Calculated properties

Q: What does r2SCAN+rVV10 give for orthorhombic KNa2Ni2N2 (space group Immm, #71)?
A: The energy width ΔE of the transparent range above the lowest plasmon resonance is 0.19 eV, the width of the hyperbolic energy window is 2.97 eV, the chroma C* is 2, the L* is 69, the a* is 2 and the b* value is 0.00.

Task: estimate the r²SCAN result for Li6NiZn2Si3 (space group Cc).
Answer: energy width ΔE of the transparent range above the lowest plasmon resonance 0.00 eV, width of the hyperbolic energy window 0.00 eV, chroma C* 23, L* 60, a* -7 and b* value -22

Q: What does r²SCAN give for MgTi3N4 (space group Pm-3m)?
A: The energy width ΔE of the transparent range above the lowest plasmon resonance is 0.00 eV, the width of the hyperbolic energy window is 0.00 eV, the chroma C* is 19, the L* is 51, the a* is -4 and the b* value is -18.

Task: estimate the r2SCAN+rVV10 result for tetragonal LiBiSb2 (space group P4/mmm, #123).
Answer: energy width ΔE of the transparent range above the lowest plasmon resonance 0.00 eV, width of the hyperbolic energy window 0.12 eV, chroma C* 0.00, L* 97, a* 0.00 and b* value 0.00

Task: estimate the r²SCAN result for tetragonal BaSrNb2O6 (space group P4/mmm, #123).
Answer: energy width ΔE of the transparent range above the lowest plasmon resonance 0.53 eV, L* 60, a* 58, b* value 57, plasma energy (minimum over polarisation directions) 4.65 eV and Q_LSP (−ε′/ε″) at 633 nm 4.41

Q: What does r²SCAN give for orthorhombic SrPdGa (space group Pnma, #62)?
A: The energy width ΔE of the transparent range above the lowest plasmon resonance is 6.96 eV, the width of the hyperbolic energy window is 0.00 eV, the L* is 80 and the plasma energy (minimum over polarisation directions) is 3.04 eV.

Task: estimate the r²SCAN result for SrIrN (space group P4/mmm).
Answer: energy width ΔE of the transparent range above the lowest plasmon resonance 0.00 eV, width of the hyperbolic energy window 0.13 eV, chroma C* 5, L* 77, a* -1 and b* value 5